According to r2SCAN+rVV10 shifted to the HSE06 gap, rubidium sodium niobium sulfide (Rb$_{2}$NaNbS$_{4}$) (#2) has a RI (long-wavelength limit) of 2.07, an electronic contribution to the dielectric constant of 4.29, a refractive index at a wavelength of 589 nm of 2.19, a long-wavelength refractive-index anisotropy of 0.048, a birefringence at 589 nm of 0.058 and a V-number of 11.

According to r2SCAN shifted to the HSE06 gap, indium sulfide (InS) (#58) has a RI (long-wavelength limit) of 2.74, an electronic contribution to the dielectric constant of 7.51, a refractive index at a wavelength of 589 nm of 3.06, a long-wavelength refractive-index anisotropy of 0.325, a birefringence at 589 nm of 0.579 and a direct-transition absorption onset at α = 1 × 10⁴ cm⁻¹ of 2.55 eV.

At the r2SCAN shifted to the HSE06 gap level, Li3CeSb2 (P-3m1) shows a RI (long-wavelength limit) of 3.45, an electronic contribution to the dielectric constant of 11.9, a refractive index at a wavelength of 589 nm of 3.89, a long-wavelength refractive-index anisotropy of 0.004, a birefringence at 589 nm of 0.494 and a direct-transition absorption onset at α = 1 × 10⁴ cm⁻¹ of 1.40 eV.

At the r2SCAN shifted to the HSE06 gap level, B1 Li1 O5 U1 (#14) shows a RI (long-wavelength limit) of 1.84, an electronic contribution to the dielectric constant of 3.40, a refractive index at a wavelength of 589 nm of 1.89, a long-wavelength refractive-index anisotropy of 0.044, a birefringence at 589 nm of 0.052 and a V-number of 25.